Simulation summary

- rhombohedral Li$_2$TaNbO$_6$ (space group R3, No. 146): DFT (r2SCAN) molar heat capacity at constant volume at 50 K 19 J/(mol K), molar heat capacity at constant volume at 100 K 67 J/(mol K), molar heat capacity at constant volume at 200 K 147 J/(mol K), molar heat capacity at constant volume at 298 K 188 J/(mol K), molar heat capacity at constant volume at 600 K 230 J/(mol K), molar heat capacity at constant volume at 1000 K 242 J/(mol K)
- monoclinic Sn$_3$WO$_6$ (space group C2/c, No. 15): r²SCAN+rVV10 molar heat capacity at constant volume at 50 K 55 J/(mol K), molar heat capacity at constant volume at 100 K 106 J/(mol K), molar heat capacity at constant volume at 200 K 169 J/(mol K), molar heat capacity at constant volume at 298 K 201 J/(mol K), molar heat capacity at constant volume at 600 K 234 J/(mol K), molar heat capacity at constant volume at 1000 K 243 J/(mol K)